At the DFT-r2SCAN level, Ba2Ta15O32 in R-3 shows an electronic density of states N(E<sub>F</sub>) with SO coupling of 0.21 per eV per atom.
At the DFT-r2SCAN level, Ag8InSn2 in C2/m shows an electronic density of states N(E<sub>F</sub>) with SO coupling of 0.29 per eV per atom.
According to DFT-r2SCAN, tetragonal La<sub>2</sub>AuGaAl<sub>6</sub> in P4mm has an electronic density of states N(E<sub>F</sub>) with SO coupling of 0.25 per eV per atom.
According to DFT-r2SCAN, orthorhombic Y<sub>3</sub>IrAg in Fmmm has an electronic density of states N(E<sub>F</sub>) with SO coupling of 0.69 per eV per atom.
At the DFT-r2SCAN level, monoclinic HfZr<sub>2</sub>Ni<sub>3</sub>PdAs<sub>4</sub> in Pm shows an electronic density of states N(E<sub>F</sub>) with SO coupling of 0.14 per eV per atom.
At the r2SCAN+rVV10 level, rhombohedral CsAsPo<sub>2</sub> in R-3m shows an electronic density of states N(E<sub>F</sub>) with SO coupling of 0.008 per eV per atom.
At the r2SCAN+rVV10 level, trigonal PdPt<sub>3</sub>In<sub>2</sub>Te<sub>6</sub> in P-3m1 shows an electronic density of states N(E<sub>F</sub>) with SO coupling of 0.34 per eV per atom.
At the r2SCAN+rVV10 level, monoclinic In<sub>4</sub>GaBi<sub>3</sub> in C2/m shows an electronic density of states N(E<sub>F</sub>) with SO coupling of 0.48 per eV per atom.
According to r2SCAN+U, double perovskite Ca<sub>2</sub>MnReO<sub>6</sub> in P2<sub>1</sub>/c has an electronic density of states N(E<sub>F</sub>) with SO coupling of 0.06 per eV per atom.
According to DFT-r2SCAN, monoclinic MnAuSe<sub>4</sub> in P2/m has an electronic density of states N(E<sub>F</sub>) with SO coupling of 0.23 per eV per atom.
According to DFT-r2SCAN, tetragonal ZrTaGa in P4/nmm has an electronic density of states N(E<sub>F</sub>) with SO coupling of 0.79 per eV per atom.
At the DFT-r2SCAN level, Cu2Te2Se in P-1 shows an electronic density of states N(E<sub>F</sub>) with SO coupling of 0.23 per eV per atom.
According to DFT-r2SCAN, orthorhombic HfTi<sub>4</sub>In in Cmmm has an electronic density of states N(E<sub>F</sub>) with SO coupling of 0.92 per eV per atom.
According to DFT-r2SCAN, SrCoIrAs2 in I-4m2 has an electronic density of states N(E<sub>F</sub>) with SO coupling of 0.45 per eV per atom.
At the DFT-r2SCAN level, orthorhombic Ba<sub>3</sub>Pd<sub>2</sub>Sn<sub>3</sub> in Cmcm shows an electronic density of states N(E<sub>F</sub>) with SO coupling of 0.46 per eV per atom.
At the DFT-r2SCAN level, rhombohedral Au<sub>4</sub>Ga<sub>2</sub>Sn in R-3m shows an electronic density of states N(E<sub>F</sub>) with SO coupling of 0.37 per eV per atom.
At the DFT-r2SCAN level, Y6PtAg5 in Cmmm shows an electronic density of states N(E<sub>F</sub>) with SO coupling of 0.57 per eV per atom.
According to DFT-r2SCAN, Cu2Cr3HfS8 in Pmna has an electronic density of states N(E<sub>F</sub>) with SO coupling of 0.32 per eV per atom and an atomisation energy per atom including spin-orbit effects of 4.48 eV/atom.
According to r2SCAN+rVV10, monoclinic Cs<sub>4</sub>AuBr<sub>7</sub> in C2/m has an electronic density of states N(E<sub>F</sub>) with SO coupling of 0.08 per eV per atom.
At the DFT-r2SCAN level, tetragonal HfZr<sub>12</sub>Al<sub>3</sub> in P4/mmm shows an electronic density of states N(E<sub>F</sub>) with SO coupling of 0.96 per eV per atom and an atomisation energy per atom including spin-orbit effects of 5.44 eV/atom.
At the DFT-r2SCAN level, rhombohedral BaAu<sub>12</sub>Al<sub>6</sub> in R-3m shows an electronic density of states N(E<sub>F</sub>) with SO coupling of 0.28 per eV per atom.
At the DFT-r2SCAN level, tetragonal Cu<sub>3</sub>Au<sub>5</sub> in P4/mmm shows an electronic density of states N(E<sub>F</sub>) with SO coupling of 0.29 per eV per atom.
According to DFT-r2SCAN, monoclinic Sr<sub>5</sub>Pt<sub>2</sub>Ga<sub>5</sub> in C2/m has an electronic density of states N(E<sub>F</sub>) with SO coupling of 0.82 per eV per atom.
According to DFT-r2SCAN, rhombohedral TaNi<sub>4</sub>Ga<sub>3</sub> in R-3m has an electronic density of states N(E<sub>F</sub>) with SO coupling of 0.54 per eV per atom.
According to DFT-r2SCAN, orthorhombic FePt<sub>3</sub> in Cmmm has an electronic density of states N(E<sub>F</sub>) with SO coupling of 0.76 per eV per atom and an atomisation energy per atom including spin-orbit effects of 5.21 eV/atom.
At the DFT-r2SCAN level, orthorhombic Ti<sub>6</sub>TaIn<sub>5</sub> in Cmmm shows an electronic density of states N(E<sub>F</sub>) with SO coupling of 0.53 per eV per atom.
According to DFT-r2SCAN, hexagonal La<sub>3</sub>Pt<sub>2</sub>CuIn<sub>3</sub> in P-62m has an electronic density of states N(E<sub>F</sub>) with SO coupling of 0.51 per eV per atom.
At the DFT-r2SCAN level, tetragonal Mg<sub>2</sub>Pt<sub>4</sub>ZnSi<sub>3</sub> in P-4m2 shows an electronic density of states N(E<sub>F</sub>) with SO coupling of 0.33 per eV per atom and an atomisation energy per atom including spin-orbit effects of 4.60 eV/atom.
At the r2SCAN+rVV10 level, SnTeSe in Pmn21 shows an electronic density of states N(E<sub>F</sub>) with SO coupling of 0.12 per eV per atom.
At the DFT-r2SCAN level, orthorhombic La<sub>3</sub>PtCu<sub>3</sub> in Imm2 shows an electronic density of states N(E<sub>F</sub>) with SO coupling of 0.84 per eV per atom and an atomisation energy per atom including spin-orbit effects of 4.50 eV/atom.
According to DFT-r2SCAN, tetragonal SrIrGa<sub>5</sub> in P4/mmm has an electronic density of states N(E<sub>F</sub>) with SO coupling of 0.29 per eV per atom.
At the r2SCAN+rVV10 level, hexagonal Ti<sub>3</sub>Te<sub>4</sub> in P6<sub>3</sub>/m shows an electronic density of states N(E<sub>F</sub>) with SO coupling of 0.43 per eV per atom.